DFT results

Calculations on CrCs2NiSe4 in #15 with r²SCAN+rVV10 yield a closest Cr–Se contact distance of 2.29 Å, a closest Ni–Se contact distance of 2.33 Å and a closest Cs–Se contact distance of 3.55 Å. Calculations on Au2Ge2ScY in #156 (+1.6% biaxial strain in the (0001) plane, other dimensions held) with MS-B86bl yield a strain energy per atom of 8.856 meV atom⁻¹ and a mean in-plane stress (negative in compression) of 4.701 GPa. With r²SCAN, we obtain for KVO2(IO3)2·H2O in #19 a first-order pressure coefficient of the electronic gap of -52.9 meV/GPa, a calculated V(dE_g/dV) of 1.33 eV, a calculated slope of the minimum direct gap vs. ln(V/V_0) of 1.22 eV and a K of 25.2 GPa. Calculations on AlB2N2P in #119 (+3% uniaxial strain along [110], other dimensions held) with sX-LDA yield a calculated E_g^dir of 1.872 eV. With r²SCAN+rVV10, we obtain for 2H-Te2W a 298 K rms displacement ⟨u_c²⟩^(1/2) of tungsten atoms of 0.078 Å, a u_rms of W perpendicular to c at 298 K of 0.074 Å, a 298 K rms displacement ⟨u_c²⟩^(1/2) of tellurium atoms of 0.086 Å and a u_rms of Te perpendicular to c at 298 K of 0.076 Å. Calculations on Fe3Sc2Si5 in #128 with r²SCAN yield a zz component of the Sc electric-field-gradient tensor in its principal axis system of 2.45 ×10²¹ V/m², an EFG asymmetry (Sc) of 0.48, a magnitude of the Sc quadrupole coupling constant of 13.0 MHz and a highest NQR transition frequency for Sc of 2.73 MHz. Calculations on BiCl6Na3 in #148 with r²SCAN+rVV10 yield a zz component of the Bi electric-field-gradient tensor in its principal axis system of -5.85 ×10²¹ V/m², an EFG asymmetry (Bi) of 0.00, a magnitude of the Bi quadrupole coupling constant of 59.7 MHz, a highest NQR transition frequency for Bi of 9.95 MHz, a zz component of the Cl electric-field-gradient tensor in its principal axis system of 9.16 ×10²¹ V/m² and an EFG asymmetry (Cl) of 0.10. With r²SCAN, we obtain for La2RhIrB2N2 in P-4m2 a ρ(300 K) of 19 μΩ·cm. With r²SCAN+rVV10 with HSE06 band edges, we obtain for P3221 SiO2(01-11) on F-43m Li2AgSb(110) a valence band offset ΔE_v (positive if lower in Li2AgSb) of -5.40 eV and a conduction band offset ΔE_c (positive if lower in Li2AgSb) of 1.80 eV. Calculations on CaTi4N6 in Cmcm with r²SCAN yield a convex hull distance ΔE_hull of 0.0 meV atom⁻¹, a cohesive energy of 6.19 eV/atom and a mass density of 4.49 g/cc. Calculations on L12 CrPt3 in #221 with LDA yield a spin magnetic moment μ_S on the chromium atom of 2.48 μB and a spin magnetic moment μ_S on the platinum atom of 0.00 μB. Experimentally, it has an ordered moment of 2.22 μB (for Cr, 300 K, ordered alloy) and an ordered moment of 0.27 μB (Cu3Au (L1_2) type, for Pt, 298 K, antiparallel to Cr moment, neutron diffraction). Calculations on a magnesium-for-copper substitution (Mg_{Cu}) in 3R-CuLaO2 with r²SCAN with HSE06 band edges yield a N_unpaired (q = +1) of 0.00, a N_unpaired (q = 0) of 1, a N_unpaired (q = -1) of 0.00 and a N_unpaired (q = -3) of 0.00. Calculations on GeRu in #62 with r²SCAN yield an elastic stiffness C44 of 81.9 GPa, an elastic stiffness C55 of 90.1 GPa and an elastic stiffness C66 of 121 GPa. With r²SCAN, we obtain for CaCu4In8 in #139 an abs. cross section per particle volume (small sphere in water, 400–700 nm) of 8.5 μm²/μm³ and an abs. cross section per particle volume (small sphere in water, 700–1350 nm) of 2.1 μm²/μm³. With r²SCAN shifted to the HSE06 gap, we obtain for LaRhS3 in #62 a calculated energy difference ΔE (absorption onset minus band gap) of 0.34 eV, a direct-transition absorption onset at α = 10 × 10⁴ cm⁻¹ of 1.82 eV, a direct-transition absorption coefficient α(589 nm) of 35 per μm and a η_max of an ideal 0.5 μm thick solar cell (direct transitions only) of 25.1 %. With PBEsol, we obtain for CNVW3 in #44 (+1.5% biaxial strain in the (010) plane) a minimum optical phonon frequency ω_min at the Γ point (imaginary modes negative) of 101.2 cm-1. Calculations on Ni3O4Sr in #223 with rigid-ion Morse (force field) (remark: without LO-TO splitting) yield a highest-frequency Γ mode without LO–TO splitting of 677 cm-1. With r²SCAN, we obtain for RuTa8Ti2 in #12 a magnitude of the Ru quadrupole coupling constant of 11.3 MHz and a highest NQR transition frequency for Ru of 3.17 MHz. With r²SCAN+rVV10, we obtain for Cs2Cu2Sb2Se5 in #2 a bulk modulus B_0 of 23 GPa. Calculations on the 193Ir Mössbauer spectrum of B6Ir9La2 in #191 with r²SCAN yield a mean isomer shift δ with respect to metallic iridium of -0.07 mm/s. Calculations on Ba2YTi3O8 in P4/mmm with r²SCAN+U yield an average QTAIM atomic volume of Ba of 21.0 Å3, an average QTAIM atomic volume of Y of 12.8 Å3, an average QTAIM atomic volume of Ti of 8.8 Å3 and an average QTAIM atomic volume of O of 12.6 Å3. With r²SCAN, we obtain for O6RhSr3Yb in #167 (at 600 K) a 50% quantile of the κ_L-weighted phonon frequency distribution of 64 cm-1 and a 90% quantile of the κ_L-weighted phonon frequency distribution of 168 cm-1. Calculations on C40 TaSi2 in P6422 (-1.5% biaxial strain in the (0001) plane) with r²SCAN yield an a-axis lattice constant of 4.711 Å, a unit cell dimension c of 6.591 Å, a mass density of 9.324 g/cc, an average nearest-neighbor distance of 2.568 Å, a shortest Ta–X distance (X in the first shell) of 2.601 Å and a distance from Ta to its farthest first-shell neighbor of 2.784 Å. When unstrained TaSi2 (CrSi2 type, P6222) is measured, a = 4.773, c = 6.552 Å. When unstrained TaSi2 (hexagonal, P6222) is measured, the density is 9.14 g/cm³ (theoretical density). With r²SCAN, we obtain for Ba2NbO6Sr in #14 an elastic stiffness C44 of 39.0 GPa, an elastic stiffness C55 of 35.8 GPa, an elastic stiffness C66 of 51.1 GPa, an elastic stiffness C15 of -6.4 GPa, an elastic stiffness C25 of 14.2 GPa and an elastic stiffness C35 of -9.6 GPa.